First-principles data

Compound  Symmetry  Method  Result
B3PAsSb  P3m1  PET-MAD-S 1.6 (machine-learned potential)  modulus of rigidity (Hill average) 110.8 GPa; VRH Young's modulus 260.5 GPa; single-crystal elastic constant C11 292.0 GPa; single-crystal elastic constant C12 65.11 GPa; single-crystal elastic constant C13 39.65 GPa; single-crystal elastic constant C33 331.6 GPa
ordered Cs$_{0.2}$K$_{0.8}$Cl  Immm  DFT (PBEsol)  modulus of rigidity (Hill average) 8.87 GPa; VRH Young's modulus 22.70 GPa; ν$_{H}$ 0.279; polycrystalline longitudinal sound velocity 3.498 km/s; S-wave velocity of the polycrystalline material 1.936 km/s